When La2TiRh4Sb3 (No. 115) is calculated with DFT-r2SCAN, the ρ × λ (worst axis) is 39.7 ×10⁻¹⁶ Ω m² and the current spin polarization is 6 %.

We ran r²SCAN+rVV10 on ordered Hg0.5Zn0.5Br2 (No. 88) and found that its energy above the convex hull is 21 meV atom⁻¹, its cohesive energy is 2.15 eV/atom, its calculated density is 5.33 g/cm3 and its spin-orbit-corrected formation energy per atom is -0.754 eV/atom.

We ran r²SCAN+U on CuNi2(PO4)2 (No. 2) and found that its B/G is 2.15, its longitudinal wave velocity is 6.30 km/s, its shear wave velocity is 3.37 km/s, its mean sound velocity vm is 3.77 km/s, its Debye temp. is 506 K and its κph,min is 1.5 W/mK.

When conduction electrons in CdI2-type magnesium diiodide is calculated with r²SCAN+SOC, the S (900 K, doping 1e+18 cm⁻³) is -712 uV/K, the S (900 K, doping 1e+19 cm⁻³) is -514 uV/K, the S (900 K, doping 1e+20 cm⁻³) is -317 uV/K and the S (900 K, doping 1e+21 cm⁻³) is -130 uV/K.

We ran DFT-PBEsol on ordered Mg0.75Hg0.25Se (No. 25) (remark: doubtful) and found that its direction-averaged optical dielectric constant is 6.025 and its mean long-wavelength refractive index is 2.454.

When Ti6NbBi (No. 38) is calculated with DFT-r2SCAN, the heat of formation is -0.06 eV/atom.

When CsZnP (No. 187) (-1.6% uniaxial strain along [1-100]) is calculated with PET-OMAD-S (machine-learned potential), the average volume per atom is 27.0 Å^3/atom.

We ran DFT-r2SCAN on sulfur at the oxygen position neighboring tin at the silicon position in alpha-quartz silicon(IV) oxide and found that its (+1/0) defect level above the top of the valence band is 0.60 eV.